According to r2SCAN+rVV10, BaEuAsI (R3m) has a cell volume V (hexagonal axes, 12 atoms) of 439.8 Å³.
According to r2SCAN+U, BeFeGeO4 (R3) has a cell volume V (hexagonal axes, 126 atoms) of 1449 Å³ and a volume per atom of 11.50 Å³.
According to r2SCAN+rVV10, CuGe2O3(PO4) (R3) has a cell volume V (hexagonal axes) of 419.1 Å³ and a number of formula units Z of 3.
At the r²SCAN level, BaAl2Si2 (P-3m1) shows a cell volume V (Z = 1) of 121.1 Å³.
At the r2SCAN+rVV10 level, RuSbTe4 (P2/m) shows a cell volume V of 2150 Å³, a number of formula units Z of 13 and a volume per atom of 27.57 Å³.
According to r²SCAN, Tb2Rh6Si (Fm-3m) has a cell volume V of 590.8 Å³ and a number of formula units Z of 4.
At the PET-OMAD-S (machine-learned potential) level, Cu6SnGe (Pmm2) shows a cell volume V of 104.1 Å³ and a number of formula units Z of 1.
According to r²SCAN, Pr2PuN4 (Pbam) has a cell volume V (14 atoms) of 218.4 Å³.